Calculated properties

[GFN1-xTB (tight binding)] In₂Ga₃N₅ (R3m, no. 160): unit-cell volume (hexagonal axes) = 433.9 Å³, number of formula units Z = 3, volume per atom = 14.46 Å³
[r²SCAN+D4] ZnAlF₅·2H₂O (Imma, no. 74): unit-cell volume = 476.8 Å³, number of formula units Z = 4
[r²SCAN] K₂Ba₄Hf₄RuOsO₁₈ (P2/m, no. 10): unit cell volume (Z = 1) = 411.9 Å³
[r²SCAN+rVV10] InSn2Bi (R3m): volume of the unit cell (hexagonal axes) = 364.3 Å³, number of formula units Z = 3
[PET-OMAD-S (machine-learned potential)] CsMg₂GaSe₄ (I4̄2m, no. 121): unit cell volume = 448.2 Å³, number of formula units Z = 2, volume per atom = 28.01 Å³
[GGA-PBEsol] NbAu2 (P6/mmm): unit-cell volume (Z = 1) = 50.50 Å³
[GGA-PBEsol] ScNiZnAl (Imm2): unit cell volume = 115.3 Å³, number of formula units Z = 2, volume per atom = 14.42 Å³
[LDA] chalcopyrite CuBSe₂ (I4̄2d, no. 122): volume of the unit cell = 259.4 Å³, number of formula units Z = 4
[r²SCAN] SiGeO₄ (Cmmm, no. 65): unit cell volume = 102.6 Å³, number of formula units Z = 2
[PET-OMat-S (machine-learned potential)] Ru₃Rh (P6₃/mmc, no. 194): unit cell volume = 110.6 Å³, number of atoms in the cell = 8
[HSEsol] AuLi₂PSe₄ (I4̄2m, no. 121): cell volume = 355.4 Å³, number of formula units Z = 2, volume per atom = 22.21 Å³
[r²SCAN] SrMg2NSb (P4/mmm): volume of the conventional unit cell = 102.8 Å³, number of formula units Z = 1
[LDA] Pb₂SnS₂Se (I4/mmm, no. 139): unit-cell volume = 297.6 Å³, number of formula units Z = 2
[r²SCAN] ordered Cd₀.₇₅Hg₀.₂₅Te (P3m1, no. 156): unit cell volume = 283.0 Å³, number of atoms in the cell = 8, volume per atom = 35.37 Å³
[MACE-MPA-0 (machine-learned potential)] MgLaYAl (F4̄3m, no. 216): conventional cell volume (16 atoms) = 431.6 Å³
[r²SCAN] Zr₃Te₄ (Cmmm, no. 65): volume of the unit cell = 388.2 Å³, number of formula units Z = 2
[r²SCAN] Sc₉Co₄Ga₃ (P4/mmm, no. 123): unit-cell volume = 286.7 Å³, number of formula units Z = 1, volume per atom = 17.92 Å³
[r²SCAN] PdCoNi5AgIn4 (Pmm2) (remark: doubtful): unit-cell volume = 199.4 Å³, number of formula units Z = 1, volume per atom = 16.62 Å³
[HSE] SrCu₂O₄ (Fmmm, no. 69): unit cell volume (Z = 4) = 394.2 Å³
[GGA-PBEsol] ordered KCl₀.₆Br₀.₄ (R3̄m, no. 166): unit cell volume (hexagonal axes, 30 atoms) = 957.4 Å³
[r²SCAN] LiBa₂BiSe (P6₃/mmc, no. 194): cell volume (10 atoms) = 347.9 Å³, volume per atom = 34.79 Å³
[revTPSS] Ti6Bi2P (P-62m): volume of the conventional unit cell = 160.4 Å³, number of atoms in the cell = 9, volume per atom = 17.82 Å³
[PET-MAD-S 1.6 (machine-learned potential)] In₂BSb₂As (Imm2, no. 44): volume of the unit cell = 314.5 Å³, number of formula units Z = 2
[r²SCAN] Mn3C (Cmcm): volume of the conventional unit cell (Z = 4) = 170.2 Å³